DFT results

According to DFT-r2SCAN, a Pt$_{4}$Si(111) slab (P4/nmm) has a γ$_{surf}$ of 1.74 J m⁻².
At the DFT-r2SCAN level, Fe$_{4}$Ni$_{3}$ (P6/mmm) shows a real part ε$_{1}$ of the complex permittivity for 633 nm light of -5.2 and an imaginary part of the dielectric constant at a wavelength of 633 nm of 24.
According to r2SCAN+rVV10, a film of Pm$\bar{3}$m LaPd$_{3}$(100) on I$\bar{4}$ Zr$_{3}$Te(100) has a W$_{sep}$ of 3.55 J m⁻², a minimum interfacial distance of 2.64 angstrom and a ΔΦ (film relative to the substrate) of 1.64 eV.
According to r2SCAN+rVV10, CsNaPtSb$_{2}$ (Cmcm) has an atomic volume of 31.3 Å^3/atom.
According to r2SCAN+rVV10 with HSE06 band edges, the P$\bar{3}$m1 HfSe$_{2}$(0001)/Cmcm BaZnOS(010) heterojunction has a valence band offset E$_{v}$(film) − E$_{v}$(substrate) of 0.427 eV and a conduction band offset E$_{c}$(film) − E$_{c}$(substrate) of -1.95 eV.
At the r2SCAN+rVV10 level, amorphous Hf–Al–La–O–N (18.8 at.% Hf, 9.4 at.% Al, 9.4 at.% La, 55.5 at.% O and 6.9 at.% N) (remark: a learned potential made the glass) shows a Cahill minimum lattice thermal conductivity at 300 K of 0.89 W/(m K), a high-temperature minimum thermal conductivity (Cahill model) of 0.99 W/(m K), a longitudinal wave velocity of 4.90 km/s and a shear-wave velocity V$_{S}$ of 2.53 km/s.
According to PET-OMat-S (machine-learned potential), Sr$_{2}$Ag (Pnnm) (remark: without LO-TO splitting) has a top zone-centre optical mode of 125 cm-1.
At the DFT-r2SCAN level, KCuZrTe$_{3}$ (P2$_{1}$/m) shows a shear modulus of 11 GPa and an E of 30 GPa.
At the DFT-r2SCAN level, SrCa6Ag2 (C2/m) shows a L* (CIELAB colour) of 89, an a* coordinate in CIELAB color space of -1, a colour coordinate b* of 7 and a CIELAB chroma of 7.
At the r2SCAN + SOC level, half-Heusler TiIrAs (remark: The undoped crystal's own electrons and holes change the coefficient by 10 μV/K or more up to 10¹⁸ per cm³ at 900 K, and the second set's often at heavier doping and lower temperature too. Those values hang on the gap, and on giving electrons and holes the same relaxation time. r2SCAN usually makes a gap too narrow. HSE06 gives these bands a gap of 1.42 eV) shows a n$_{i}$ at 600 K of 7.5e+15 per cm³ and a n$_{i}$ at 900 K of 5e+17 per cm³.
At the r2SCAN+U+rVV10 level, MnTiCl$_{6}$ (P$\bar{3}$1m) shows an average electron effective mass of 12.00 m0.
According to DFT-HSE06, Sc$_{5}$Ag$_{4}$Al (P4/mmm) has an atomic volume of 20.1 Å^3/atom.
At the DFT-HSE06 level, the hydrogen interstitial in RuPSe (P2$_{1}$/c) shows a (+/0) charge transition level above the VBM of 0.64 eV, a (+/0) charge transition level below the CBM of 0.18 eV, a (0/−) charge transition level above the VBM of 0.65 eV and a (0/−) charge transition level below the CBM of 0.17 eV.
According to r2SCAN+rVV10, CsRb$_{2}$SbSe$_{4}$ (I$\bar{4}$) has a calculated minimum vertical gap between the valence and conduction bands of 1.98 eV and a calculated band gap with SOC of 1.93 eV.
At the r2SCAN+rVV10 level, ordered Ga$_{0.5}$Al$_{0.5}$F$_{2}$ (C2/m) shows a number of electrons in occupied 2p states per F atom of 5.6 and a centroid of the occupied F 2p PDOS (E$_{VBM}$ = 0) of -4.68 eV.
At the DFT-r2SCAN level, SrCu2GeSe4 (Ama2) shows a strontium electric field gradient (V$_{zz}$) of 3.23 ×10²¹ V/m², a Sr quadrupolar asymmetry parameter η$_{Q}$ of 0.37, a magnitude of the Sr quadrupole coupling constant of 23.8 MHz, a highest Sr NQR frequency of 3.93 MHz, a copper electric field gradient (V$_{zz}$) of -1.95 ×10²¹ V/m² and a Cu quadrupolar asymmetry parameter η$_{Q}$ of 0.75.
At the the study of doping limits (r2SCAN, against HSE06's band edges) level, Cu$_{2}$HgGeTeS$_{3}$ (Cm) shows an n-type doping limit below the CBM of 0.202 eV and a p-type Fermi-level pinning energy above the valence-band maximum of -0.02 eV.
At the PET-OMAD-S (machine-learned potential) level, CSi$_{5}$ (Imm2) (remark: without LO-TO splitting) shows a top zone-centre optical mode of 737 cm-1.
According to DFT-PBEsol, CaMnF$_{6}$ (P312) (remark: without LO-TO splitting) has a top zone-centre optical mode of 614 cm-1.
At the DFT-r2SCAN level, AgCrTeF2 (P4/mmm) shows a one-dimensional rms displacement of Ag atoms at 0 K of 0.050 angstrom, a one-dimensional rms displacement of Cr atoms at 0 K of 0.042 angstrom, a one-dimensional rms displacement of Te atoms at 0 K of 0.041 angstrom and a one-dimensional rms displacement of F atoms at 0 K of 0.068 angstrom.
According to PET-OMAD-S (machine-learned potential), Sb$_{4}$As$_{2}$SeS$_{2}$ (P$\bar{1}$) (P$\bar{1}$ ordering) has a polycrystalline shear modulus in the Voigt-Reuss-Hill approximation of 12.01 GPa, an aggregate Young's modulus Y (VRH) of 29.95 GPa, a highest Γ-point phonon frequency of the simulation cell of 252.2 cm-1, a relative energy vs. C2/m ordering of 0.237 meV per atom, a Poisson's ratio (Hill) of 0.247 and a speed of sound (longitudinal, polycrystalline) of 2.547 km/s.
According to DFT-PBEsol, Mg$_{2}$YCu$_{2}$ (I4/mmm) (using the Mg$_{2}$YPd$_{2}$ cell parameters) has a lowest optical-branch frequency at the BZ center (negative for an imaginary mode) of 111.1 cm-1.
At the r2SCAN+U level, Pb$_{2}$NiTeO$_{6}$ (Fm$\bar{3}$m) shows a calculated minimum vertical gap between the valence and conduction bands of 2.68 eV and a calculated band gap with SOC of 2.66 eV.
According to PET-OMAD-S (machine-learned potential), Sn3Si7 (I-4m2) (at 0.5 GPa) has a lowest optical-branch frequency at the BZ center (negative for an imaginary mode) of 31.92 cm-1.
At the OFR2 level, Co$_{8}$Al$_{3}$B (P422) (remark: doubtful: it includes the strain energy of another functional's geometry) shows a ΔH$_{mix}$ relative to Co$_{2}$B (I4/mcm) and Co$_{2}$Al (I4/mcm) of 43.97 meV per atom.
According to r2SCAN+rVV10, RhSeF (C2/m) has an overall nucleus-to-nucleus thickness of the 2D sheet of 2.49 angstrom, a bulk interlayer spacing of 4.85 angstrom and a closest interlayer contact distance of 3.16 angstrom.
At the r2SCAN+rVV10 with HSE06 band edges level, the F$\bar{4}$3m ZnTe(110)/P$\bar{4}$m2 Si$_{3}$Ge(112) [diamond structure (110)] heterojunction shows a valence band offset E$_{v}$(film) − E$_{v}$(substrate) of -0.70 eV and a conduction band offset E$_{c}$(film) − E$_{c}$(substrate) of 0.51 eV.
According to DFT-PBEsol, La$_{8}$P$_{3}$NS$_{3}$ (R$\bar{3}$m) has an atomic volume of 26.4 Å^3/atom.
At the DFT-HSE06 level, Zr$_{2}$MgIn (I4/mmm) shows a calculated energy band gap of 0.00 eV.
According to r2SCAN+rVV10, Pnma GeS(100) on F-43m InAs(110) has a W$_{sep}$ of 0.33 J m⁻², a minimum interfacial distance of 3.12 angstrom and an interfacial dipole of 0.04 eV.
According to r2SCAN + SOC, electrons in BaPtAs (P213) (remark: The undoped crystal's own electrons and holes change the coefficient by 10 μV/K or more up to 10²¹ per cm³ at 300 K, up to 10²¹ at 600 K and up to 10²¹ at 900 K, and the second set's often at heavier doping and lower temperature too. Those values, of which some even have their sign reversed, hang on the overlap, and on giving electrons and holes the same relaxation time. r2SCAN can close a real gap. HSE06 gives these bands no gap) has a peak τ-scaled power factor σS²/τ at 300 K of 3.3 ×10¹⁰ W/(m K² s), a peak τ-scaled power factor σS²/τ at 600 K of 5.2 ×10¹⁰ W/(m K² s) and a peak τ-scaled power factor σS²/τ at 900 K of 5.5 ×10¹⁰ W/(m K² s).
According to DFT-r2SCAN, Dy$_{2}$FeC$_{4}$ (Ibam) has an iron electric field gradient (V$_{zz}$) of -7.69 ×10²¹ V/m² and a Fe quadrupolar asymmetry parameter η$_{Q}$ of 0.32.